r2SCAN+rVV10 predicts that HfRu(111)/Sc5Ge3(0001) has a work of separation of 4.54 J/m², a shortest distance across of 2.56 Å and a contact potential of 1.76 eV.

r2SCAN+rVV10 predicts that P-3m1 CaCd2As2(0001) on F-43m AgI(111)A, fit 2 has a work of separation of 0.705 J/m², a shortest distance across of 2.59 Å and an interface dipole of -0.769 eV.

r2SCAN+rVV10 predicts that Zn2SnO4(101) [spinel (111)]/InS(101) has a work of separation of 1.47 J/m², a shortest distance across of 2.26 Å and an interface dipole of -0.601 eV.

r2SCAN+rVV10 predicts that ZnTe(110)/CuInTe2(110) has a work of separation of 0.882 J/m², a shortest distance across of 2.56 Å and an interface dipole of 0.00174 eV.

r2SCAN+rVV10 gives VNi3(112)/NiS(10-11) a work of separation of 2.78 J/m², a shortest distance across of 2.07 Å and a contact potential of -0.13 eV.

r2SCAN+rVV10 gives Pm-3m ScAl3(110) on Pm-3m SmRh(110), fit 2 a work of separation of 2.93 J/m², a shortest distance across of 2.38 Å and a contact potential of 0.698 eV.

r2SCAN+rVV10 gives K(110) deposited on W-terminated WC(0001) (tungsten carbide type) a work of separation of 1.23 J/m², a work of adhesion (at most twice the metal's surface energy) of 0.26 J/m², a contact angle of 0 degrees and a spacing of 3.18 Å.

r2SCAN+rVV10 gives P63/mmc AuSn(10-11) on P4/nmm LaOBr(001) (remark: this method failed a lab check: work of separation) a work of separation of 0.37 J/m².

r2SCAN+rVV10 predicts that Im-3m Li(110) on Fm-3m Ag(111) has a work of separation of 1.67 J/m², a shortest distance across of 2.52 Å and a contact potential of -1.31 eV.

r2SCAN+rVV10 gives Mg(0001) on TiN(001) (rock salt structure) a work of separation of 1.08 J/m², a work of adhesion (at most twice the metal's surface energy) of 1.08 J/m², a contact angle of 51 degrees and a spacing of 2.41 Å.

r2SCAN+rVV10 gives Os(0001) deposited on CaWO4(001) (scheelite type) (remark: this method failed a lab check: a work of adhesion's change between two substrates) a work of separation of 0.79 J/m², a work of adhesion (at most twice the metal's surface energy) of 0.79 J/m² and a contact angle of 142 degrees.

r2SCAN+rVV10 gives Ag(110)/Cu3AsS4(010) (remark: this method failed a lab check: work of separation) a work of separation of 1.17 J/m².